DFT results

HSE predicts that tetragonal Ba2SrSc2O6 (barium strontium scandium oxide) (I4/mmm) has a calculated E_g (direct) of 4.03 eV and a calculated SOC-corrected band gap of 4.03 eV.
r²SCAN gives orthorhombic intermetallic Zr3Nb (Cmcm) a main component V_zz of the EFG tensor at Nb of 1.58 ×10²¹ V/m², a (V_xx − V_yy)/V_zz at the Nb site of 0.07, a Nb quadrupolar coupling constant C_Q (absolute value) of 12.2 MHz and a Nb NQR frequency ν_NQR (highest line) of 2.03 MHz.
HSE gives rhombohedral calcium zirconium trioxide (CaZrO3) (R-3) a calculated E_g (direct) of 6.56 eV and a calculated SOC-corrected band gap of 6.52 eV.
r²SCAN predicts that the (001) surface of NiCu3 (Cmmm) (ending in half a plane of NiCu over 2 Cu) has a surface formation energy of 2.03 J m-2.
SevenNet-l3i5 (machine-learned potential) predicts that monoclinic Sc2Cr2CSi2 (C2/m) (remark: doubtful: it relaxed to a cell whose proportions differ from the given one's by over 8%; without LO-TO splitting) has an ω_max(Γ) of 651 cm⁻¹.
r²SCAN gives monoclinic Ag3PbBr2F6 (C2/m) a silver 4d density of states at the Fermi energy per eV per silver atom of 0.69, a lead 6s density of states at the Fermi energy per eV per lead atom of 0.008, a lead 6p density of states at the Fermi energy per eV per lead atom of 0.011, a bromine 4p density of states at the Fermi energy per eV per bromine atom of 0.88 and a fluorine 2p density of states at the Fermi energy per eV per fluorine atom of 0.070.
r2SCAN+U predicts that triclinic CuMn6O13 (copper manganese oxide) (P-1) has a V/N of 10.7 Å³/atom.
r2SCAN+rVV10 gives P3221 SiO2(01-11) on Pnma GeS(100) a smallest cross-interface atomic separation of 1.82 angstrom.
r2SCAN with HSE06 band edges predicts that aluminum at the tin position in cubic Sr6SnO8 (strontium tin oxide) (Fm-3m) (remark: further charges may be stable) has an acceptor ionization energy (-1/0) of 1.57 eV and an acceptor level (-1/0) below E_c of 2.39 eV.
r²SCAN gives tetragonal intermetallic La2MgSn8 (P4/mmm) a number of electrons in occupied 5d states per La atom of 2.4, a DOS-weighted average of E − E_F over occupied La 5d states of -2.85 eV, a number of electrons in occupied 4f states per La atom of 0.2, a DOS-weighted average of E − E_F over occupied La 4f states of -1.26 eV, a number of electrons in occupied 5s states per Sn atom of 1.6 and a DOS-weighted average of E − E_F over occupied Sn 5s states of -6.97 eV.
r²SCAN predicts that tetragonal AcRu2Si2 (actinium ruthenium silicide) (I4/mmm) has a λ_dip (reflectance) of 410 nm and a reflectance R(λ_dip) of 35 %.
r2SCAN+U predicts that the (110) face of monoclinic AgFe(SO4)2 (C2/m) (outermost layer O, subsurface S and O) has a local magnetic moment of the topmost Fe atoms of 3.87 μ_B.